At the r²SCAN level, intermetallic TiCuAu3 in No. 8 shows a root-mean-square band velocity at EF of 3.28 10⁵ m/s, an unscreened plasma frequency along a of 2.57 eV, a plasma frequency along the b axis of 3.34 eV and an ωp,c of 2.44 eV.

According to r²SCAN, Chevrel-phase Mo3S4 has a root-mean-square band velocity at EF of 1.86 10⁵ m/s, an unscreened plasma frequency along a of 1.68 eV, a plasma frequency along the b axis of 1.68 eV and an ωp,c of 1.61 eV.

According to r²SCAN, the barium bismuth cadmium oxide Ba2BiCdO6 in No. 225 has a root-mean-square band velocity at EF of 3.78 10⁵ m/s, an unscreened plasma frequency along a of 2.76 eV, a plasma frequency along the b axis of 2.76 eV and an ωp,c of 2.76 eV.